* Sr3Sc2O6 (space group I4/mmm), Li substituting for Sr, Wyckoff position 4e at (0, 0, 0.18): r2SCAN with HSE06 band edges (remark: further charges may be stable) number of unpaired spins in charge state 0 1, number of unpaired spins in charge state -1 0.00
* BeGeN2 (space group Pna21), antisite Be on the Ge sublattice: r2SCAN with HSE06 band edges (remark: further charges may be stable) number of unpaired spins in charge state -1 1, number of unpaired spins in charge state -2 0.00
* Rb2Pd3Se4 (space group Fddd), antisite Rb on the Pd sublattice, 8a (0.12, 0.12, 0.12): r2SCAN+rVV10 with HSE06 band edges number of unpaired spins in charge state 0 1, number of unpaired spins in charge state -1 0.00
* antifluorite K2PtCl6, K self-interstitial: r2SCAN+rVV10 with HSE06 band edges (remark: further charges may be stable) number of unpaired spins in charge state +1 0.00, number of unpaired spins in charge state 0 1
* defect chalcopyrite ZnGa2Se4, Li substituting for Zn: r2SCAN with HSE06 band edges (remark: further charges may be stable) number of unpaired spins in charge state 0 1, number of unpaired spins in charge state -1 0.00
* ordered In0.5Ga0.5N (space group Pmc21), antisite N on the Ga sublattice: r2SCAN with HSE06 band edges number of unpaired spins in charge state +1 1, number of unpaired spins in charge state 0 0.00
* sinnerite (Cu6As4S9), antisite Cu on the As sublattice, 1a (0.26, 0.75, 1.0): r2SCAN with HSE06 band edges (remark: further charges may be stable) number of unpaired spins in charge state 0 0.00, number of unpaired spins in charge state -1 1, number of unpaired spins in charge state -2 0.00
* Cs3AsS4 (space group Pnma), N substituting for S, 4c (0.21, 0.25, 0.75): r2SCAN+rVV10 with HSE06 band edges number of unpaired spins in charge state +2 1, number of unpaired spins in charge state +1 2, number of unpaired spins in charge state 0 1, number of unpaired spins in charge state -1 0.00
* ordered In0.25Al0.75P (space group P-43m), Ce substituting for In: r2SCAN with HSE06 band edges number of unpaired spins in charge state +1 0.00, number of unpaired spins in charge state 0 1
* H-LaBO3, Mg substituting for La: r2SCAN with HSE06 band edges (remark: further charges may be stable) number of unpaired spins in charge state 0 1, number of unpaired spins in charge state -1 0.00
* SrVO2(SeO3)F (space group Pbca), N substituting for O, 8c (0.23, 0.04, 0.06): r2SCAN with HSE06 band edges (remark: further charges may be stable) number of unpaired spins in charge state +3 0.00, number of unpaired spins in charge state +1 0.00, number of unpaired spins in charge state 0 1, number of unpaired spins in charge state -1 0.00
* CaTi2O5 (space group Pbam), Ti on Ca's site: r2SCAN with HSE06 band edges (remark: further charges may be stable) number of unpaired spins in charge state +3 1, number of unpaired spins in charge state +2 0.00, number of unpaired spins in charge state +1 1
* Na4MgTeO6 (space group C2), Al on Mg's site: r2SCAN with HSE06 band edges (remark: further charges may be stable) number of unpaired spins in charge state +1 0.00, number of unpaired spins in charge state 0 1
* Ca3AsCl3 (space group Pm-3m), As vacancy: r2SCAN+rVV10 with HSE06 band edges (remark: further charges may be stable) number of unpaired spins in charge state +2 1, number of unpaired spins in charge state +1 0.00
* CsOH·2H2O (space group Pca21), Sr on Cs's site, site 4a at 0.15 0.4 0.39: r2SCAN with HSE06 band edges number of unpaired spins in charge state +1 0.00, number of unpaired spins in charge state 0 1, number of unpaired spins in charge state -1 0.00
* TaON (space group C2/m), antisite N on the O sublattice, Wyckoff position 4i (0.36, 0, 0.79): r2SCAN with HSE06 band edges number of unpaired spins in charge state +3 0.00, number of unpaired spins in charge state +2 1, number of unpaired spins in charge state +1 0.00, number of unpaired spins in charge state -1 0.00